Q: What does r²SCAN give for NiIrZrCd [No. 216]?
A: The lowest ω_opt(Γ) (< 0 if imaginary) is 124.3 cm⁻¹.

Task: estimate the r²SCAN result for Zn4Ni15Hf [No. 123].
Answer: N_5d(E_F) of Hf in states/(eV·Hf atom) 0.25, N_3d(E_F) of Ni in states/(eV·Ni atom) 0.64 and N_3d(E_F) of Zn in states/(eV·Zn atom) 0.020

Task: estimate the the study of a defect (r2SCAN, against HSE06's band edges) result for N_{i} in zinc metasilicate [No. 72].
Answer: ΔH_f of the defect at E_F = E_VBM + E_g/2 in its most favorable growth limit 4.98 eV and formation energy of the interstitial with the Fermi level at midgap, referenced to the pure element 3.95 eV

Q: What does r2SCAN shifted to the HSE06 gap give for OsRuTe4 [No. 10]?
A: The long-wavelength index of refraction is 3.93, the optical dielectric constant is 15.4, the RI at 589 nm is 4.87, the birefringence Δn at long wavelengths is 0.364, the birefringence Δn at 589 nm is 0.940 and the direct-transition absorption onset at α = 1 × 10⁴ cm⁻¹ is 1.74 eV.

Task: estimate the r2SCAN+U result for BFO [No. 167].
Answer: electron density-of-states effective mass 0.73 mₑ, electron effective density of states (Nc) at 300 K 1.6e+19 per cm³, energy difference from the first conduction band to the next with the same spin 0.55 eV, hole effective mass m_p* 1.7 mₑ, hole density-of-states effective mass 7.9 mₑ and effective density of states in the valence band at 300 K 5.5e+20 per cm³

Task: estimate the r²SCAN result for GaCu2Sr [No. 166].
Answer: single-axis rms displacement u_rms (Sr, 0 K) 0.048 Å, single-axis rms displacement u_rms (Cu, 0 K) 0.046 Å and single-axis rms displacement u_rms (Ga, 0 K) 0.048 Å

Q: What does HSE give for sulvanite-type copper vanadium telluride?
A: The calculated minimum vertical gap between the valence and conduction bands is 1.34 eV and the calculated band gap with SOC is 0.99 eV.

Task: estimate the r2SCAN with spin–orbit coupling result for holes in AlHg2CuTe4 [No. 31] (remark: The undoped crystal's own electrons and holes change the coefficient by 10 μV/K or more up to 10¹⁸ per cm³ at 600 K and up to 10¹⁹ at 900 K, and the second set's often at heavier doping and lower temperature too. Those values, of which some even have their sign reversed, hang on the gap, and on giving electrons and holes the same relaxation time. r2SCAN usually makes a gap too narrow. HSE06 gives these bands a gap of 0.80 eV).
Answer: absolute Seebeck coefficient S(T = 900 K) at doping level N = 1e+18 cm⁻³ -136 uV/K, absolute Seebeck coefficient S(T = 900 K) at doping level N = 1e+19 cm⁻³ 297 uV/K, absolute Seebeck coefficient S(T = 900 K) at doping level N = 1e+20 cm⁻³ 228 uV/K and absolute Seebeck coefficient S(T = 900 K) at doping level N = 1e+21 cm⁻³ 79 uV/K